DFT results

r2SCAN+U+rVV10 gives CoPbBr4 (Cmcm) a field gradient Vzz (Pb) of -13.4 ×10²¹ V/m², a field gradient's asymmetry (Pb) of 0.64, a field gradient Vzz (Co) of 3.42 ×10²¹ V/m², a field gradient's asymmetry (Co) of 0.15, a quadrupole coupling size (Co) of 34.8 MHz and a highest NQR line (Co) of 7.43 MHz. DFT-r2SCAN predicts that WHoO4Br (P-1) has a bulk over shear modulus of 2.21, a longitudinal sound speed of 3.75 km/s, a transverse sound speed of 2.00 km/s, a mean sound speed of 2.23 km/s, a Debye temperature of 255 K and a minimum lattice thermal conductivity of 0.64 W/(m K). r2SCAN+rVV10 gives HfPu2Rb2S6 (C2/m) an energy above hull of 10 meV/atom, a cohesive energy of 5.03 eV/atom, a density of 5.39 g/cm³ and a formation energy with spin-orbit coupling of -1.906 eV/atom. r2SCAN+rVV10 with HSE06 band edges predicts that the R3m GeTe (11-20)/Fm-3m MgO (100) interface has a valence offset (film less substrate) of 1.71 eV and a conduction offset (film less substrate) of -4.28 eV.